YFe3Si2 (space group P6_3/mmc, #194); r²SCAN; cell volume (12 atoms) 179.6 Å³
Pd5Ga3 (space group Pbam, #55); PBE; cell volume 240.3 Å³; number of formula units Z 2
ThMnSiN (space group P4/nmm, #129); r²SCAN; cell volume (8 atoms) 143.7 Å³
GdH2Br (space group R-3m, #166); r²SCAN+rVV10; cell volume (hexagonal axes) 385.2 Å³; number of atoms in the cell 24; volume per atom 16.05 Å³
MnFe6Pd (space group P4/mmm, #123); PBEsol; cell volume (8 atoms) 93.17 Å³
RbMgInP2 (space group P-4m2); PBE; cell volume 158.4 Å³; number of atoms in the cell 5
Mn4Ta2O9 (space group P-3c1, #165); r²SCAN+U; cell volume (Z = 2) 352.2 Å³; volume per atom 11.74 Å³
CaZn2N2 (space group P-3m1); r²SCAN+rVV10; cell volume 60.65 Å³; number of atoms in the cell 5
ZrSn2S5Se (space group P3m1, #156); rVV10; cell volume 214.8 Å³; number of formula units Z 1; volume per atom 23.87 Å³
Ag2SnPbBr6 (space group Cm, #8); AM05; cell volume 727.2 Å³; number of formula units Z 2; volume per atom 36.36 Å³
lapieite (CuNiSbS3); r²SCAN; cell volume 449.9 Å³; number of formula units Z 4
Ti2CS MAX phase; OFR2; cell volume 98.48 Å³; number of formula units Z 2
Na2CrPa2Se6 (space group P-1, #2); r²SCAN+rVV10; cell volume (Z = 1) 297.4 Å³
RaPo (space group P6_3/mmc, #194); r²SCAN; cell volume (Z = 4) 408.2 Å³
Y2FeZnC (space group P4/mmm); AM05; cell volume (Z = 1) 86.74 Å³; volume per atom 17.35 Å³
MgFe(CO3)2 (space group R-3, #148); r²SCAN; cell volume (hexagonal axes) 284.1 Å³; number of atoms in the cell 30
Ti2In (space group Cmcm, #63); optB88-vdW; cell volume (Z = 4) 221.1 Å³; volume per atom 18.42 Å³
PbHg3TeSe3 (space group Cm, #8); PBEsol; cell volume (16 atoms) 474.7 Å³
CdZn2Te3 (space group Imm2, #44); HSE06; cell volume (12 atoms) 371.8 Å³; volume per atom 30.98 Å³
ScAl7N8 (space group Cm, #8); r²SCAN; cell volume 347.8 Å³; number of formula units Z 2
Al2VO5 (space group Cmcm, #63); r²SCAN+U; cell volume 321.3 Å³; number of formula units Z 4; volume per atom 10.04 Å³
AgInAt4 (space group I-4, #82); PET-MAD-S 1.6 (machine-learned potential); cell volume (12 atoms) 509.9 Å³; volume per atom 42.49 Å³
Ti3WMo2B4 (space group Pm); r²SCAN; cell volume 113.8 Å³; number of atoms in the cell 10
Ti2InB2 (space group P-6m2, #187); r²SCAN; cell volume 64.50 Å³; number of atoms in the cell 5
4H-stannic sulfide (space group P6_3mc, #186); HSE06+D3; cell volume (6 atoms) 140.4 Å³
La3IrO7 (space group Cmcm, #63); HSE06; cell volume 636.0 Å³; number of atoms in the cell 44
Cs2TiF2Br4 (space group C2/m, #12); r²SCAN; cell volume 589.6 Å³; number of formula units Z 2
Na2TaNbO6 (space group P4/m, #83); MACE-MPA-0 (machine-learned potential); cell volume 123.8 Å³; number of atoms in the cell 10
Ta2N (space group P42/mnm); r²SCAN; cell volume (Z = 2) 81.06 Å³
MoPt2Ag (space group P4/mmm, #123); PBEsol; cell volume (Z = 1) 61.31 Å³
Pd4Ag5 (space group Immm, #71); HSE06; cell volume 294.5 Å³; number of atoms in the cell 18
As3Se4 (space group C2/m, #12); r²SCAN+rVV10; cell volume 324.0 Å³; number of atoms in the cell 14